When pyrite-type MgSe₂ (Pa3̄) is calculated with r²SCAN, of the electrons alone, at long wavelengths, the real part of the refractive index is 2.547 and the birefringence Δn is 0.000.
We ran HSE06 hybrid DFT on yttrium gallium garnet (Ia3̄d) (remark: of the electrons alone, at long wavelengths) and found that its real part of the refractive index is 1.91 and its birefringence Δn is 0.000. In experiments on it, the refractive index is 1.93 (single crystal, at 633 nm).
When alpha-cesium chloride is calculated with r²SCAN+D3 (remark: of the electrons alone, at long wavelengths), the real part of the refractive index is 1.66 and the birefringence Δn is 0.000. Measurements on CsCl (Pm-3m) find a refractive index of 1.6418 (cubic, at 589 nm, 298 K).
When Ge2SeS (Pmc21) is calculated with r²SCAN, of the electrons alone, at long wavelengths, the real part of the refractive index is 3.440 and the birefringence Δn is 0.124.